DFT results

La2Ir2Sn (Immm) was studied in r²SCAN, where its ⟨V_Bader⟩(La) equals 21.6 Å³, its ⟨V_Bader⟩(Ir) equals 25.3 Å³ and its ⟨V_Bader⟩(Sn) equals 25.0 Å³. C14H17N3S (#2) was studied in r2SCAN+rVV10, where its ⟨V_Bader⟩(C) equals 10.1 Å³, its ⟨V_Bader⟩(H) equals 6.0 Å³, its ⟨V_Bader⟩(N) equals 15.7 Å³ and its ⟨V_Bader⟩(S) equals 32.0 Å³. ClK6O5P (#216) was studied in r²SCAN, where its ⟨V_Bader⟩(K) equals 22.6 Å³, its ⟨V_Bader⟩(P) equals 3.0 Å³, its ⟨V_Bader⟩(O) equals 19.5 Å³ and its ⟨V_Bader⟩(Cl) equals 47.8 Å³. LaNNi2Si2 (#139) was studied in r²SCAN, where its ⟨V_Bader⟩(La) equals 20.0 Å³, its ⟨V_Bader⟩(Ni) equals 14.4 Å³, its ⟨V_Bader⟩(Si) equals 11.6 Å³ and its ⟨V_Bader⟩(N) equals 14.3 Å³. Be2CsF8In (#12) was studied in r²SCAN, where its ⟨V_Bader⟩(Cs) equals 36.7 Å³, its ⟨V_Bader⟩(Be) equals 1.3 Å³, its ⟨V_Bader⟩(In) equals 11.0 Å³ and its ⟨V_Bader⟩(F) equals 16.2 Å³. Within r²SCAN, NbNiRhV (#47) is found to have a ⟨V_Bader⟩(Nb) of 13.5 Å³, a ⟨V_Bader⟩(V) of 10.4 Å³, a ⟨V_Bader⟩(Ni) of 13.4 Å³ and a ⟨V_Bader⟩(Rh) of 17.8 Å³. Within r²SCAN, CaIn2Zn9 (#166) is found to have a ⟨V_Bader⟩(Ca) of 14.0 Å³, a ⟨V_Bader⟩(Zn) of 16.4 Å³ and a ⟨V_Bader⟩(In) of 22.7 Å³. Ca2Ge3Zn (#194) was studied in r²SCAN, where its ⟨V_Bader⟩(Ca) equals 14.5 Å³, its ⟨V_Bader⟩(Zn) equals 18.5 Å³ and its ⟨V_Bader⟩(Ge) equals 28.7 Å³.